Computed values

Task: estimate the HSE06 result for B19C2N19 [No. 160] (without spin polarization).
Answer: calculated band gap 4.56 eV

Q: What does r²SCAN give for amorphous Al2O3 covered by crystalline V3AlN4 (remark: a learned potential made the glass)?
A: The work function of the parted electrode is 3.206 eV and the unrelaxed work of separation is 1.646 J/m².

Task: estimate the PBEsol+DMFT result for Ta4RuAu [P4/mmm].
Answer: largest lasting moment of a d shell in the paramagnet 0.000 μB, largest instantaneous moment of a d shell 1.495 μB and mass enhancement of the quasiparticles 1.017

Q: What does MACE-MPA-0 (machine-learned potential) give for LaYAuZn [No. 99]?
A: The lowest optical phonon at the zone centre (negative if imaginary) is 57.07 cm⁻¹.

Q: What does PBEsol give for Ag5Au [No. 47]?
A: The volume is 16.7 Å³ per atom.

Q: What does r2SCAN+rVV10 and r2SCAN give for ZnCl2 [No. 122]?
A: The elastic constant (C11) is 21.9 GPa, the elastic constant (C12) is 8.9 GPa, the elastic constant (C13) is 16.6 GPa, the elastic constant (C33) is 31.9 GPa, the elastic constant (C44) is 16.0 GPa and the elastic constant (C66) is 10.4 GPa.

Q: What does r²SCAN give for LaAuOS [No. 67]?
A: The electron density of states mass is 1.2 m_e, the effective density of conduction states at 300 K is 3.4e+19 per cm³, the distance to the next conduction band is 0.75 eV, the hole mass is 0.37 m_e, the hole density of states mass is 0.48 m_e and the effective density of valence states at 300 K is 8.5e+18 per cm³.

Task: estimate the HSE06 + spin-orbit coupling result for BaAg2SnSe2S2 [No. 5].
Answer: undoped carriers of each sign (600 K) 3.7e+14 per cm³ and undoped carriers of each sign (900 K) 2.6e+16 per cm³

Q: What does r2SCAN+rVV10 give for C11H8Br2N4 [Cc]?
A: The electron mass (along b) is 3.1 m_e and the electron mass (at 15° from a) is 17 m_e.

Q: What does r2SCAN+U shifted to the HSE06 gap give for BaYCuCoO5 [No. 99]?
A: The calculated onset above band gap is 0.18 eV, the onset of direct absorption at 10 per μm is 2.70 eV, the direct absorption at 589 nm is 0.00 per μm and the efficiency of an ideal solar cell 0.5 μm thick by direct absorption is 8.9 %.

Q: What does r²SCAN give for A-type Y2O3 [No. 164]?
A: The electron Frohlich coupling is 2.46, the electron polaron binding is 174 meV, the electron polaron mass is 1.3 m_e, the hole Frohlich coupling is 2.87, the hole polaron binding is 205 meV and the hole polaron mass is 2.1 m_e.

Q: What does r2SCAN + spin-orbit coupling give for IrSbP [No. 14] (remark: The undoped crystal's own electrons and holes change the coefficient by 10 μV/K or more up to 10¹⁸ per cm³ at 900 K, and the second set's often at heavier doping and lower temperature too. Those values hang on the gap, and on giving electrons and holes the same relaxation time. r2SCAN usually makes a gap too narrow. HSE06 gives these bands a gap of 1.39 eV)?
A: The undoped conductivity over relaxation time (best conducting, 600 K) is 0.00083 ×10¹⁸ per Ω m s, the undoped conductivity over relaxation time (best conducting, 900 K) is 0.045 ×10¹⁸ per Ω m s, the undoped conductivity over relaxation time (second, 600 K) is 0.00051 ×10¹⁸ per Ω m s, the undoped conductivity over relaxation time (second, 900 K) is 0.027 ×10¹⁸ per Ω m s, the undoped conductivity over relaxation time (third, 600 K) is 0.00030 ×10¹⁸ per Ω m s and the undoped conductivity over relaxation time (third, 900 K) is 0.019 ×10¹⁸ per Ω m s.